r²SCAN gives Mo2GeSi3 (Cm) a cell volume V of 165.3 Å³ and a number of formula units Z of 2.